PET-MAD-S 1.6+D3(BJ) (machine-learned potential) run on CH4N2Se [Pmc2_1, #26] finished: unit cell volume = 367.3 Å³, number of atoms in the cell = 32, volume per atom = 11.48 Å³
DFT-r2SCAN run on ZrIr3B2 [P6/mmm, #191] finished: conventional cell volume (Z = 1) = 77.52 Å³
DFT-PBEsol run on Nb3Ru4Sn [R-3m] finished: unit cell volume (hexagonal axes) = 374.4 Å³, number of atoms in the cell = 24, volume per atom = 15.60 Å³
DFT-r2SCAN run on Ag2CdSiS3Te [Pc, #7] finished: volume of the unit cell = 396.7 Å³, number of atoms in the cell = 16, volume per atom = 24.79 Å³
r2SCAN+rVV10 run on C12H12AlCl2N [P21] finished: volume of the unit cell (56 atoms) = 612.1 Å³
r2SCAN0 run on t-Te finished: cell volume (3 atoms) = 115.6 Å³
r2SCAN+rVV10 run on BaNi2Si [Pmmn] finished: conventional cell volume = 155.7 Å³, number of formula units Z = 2
DFT-PBEsol run on YBiTe [P4/nmm] finished: cell volume (6 atoms) = 172.5 Å³, volume per atom = 28.76 Å³
r2SCAN+rVV10 run on CdAu2GeTeSe3 [Cm] finished: volume of the unit cell = 423.2 Å³, number of formula units Z = 2, volume per atom = 26.45 Å³
mBEEF run on La2Al4Sn3Si [Amm2, #38] finished: cell volume (20 atoms) = 466.0 Å³
optB86b-vdW run on Mn3Sn [P6_3/mmc, #194] finished: unit cell volume (8 atoms) = 111.3 Å³
DFT-PBEsol run on Ge3CSi6 [Cm, #8] finished: cell volume (20 atoms) = 374.3 Å³, volume per atom = 18.72 Å³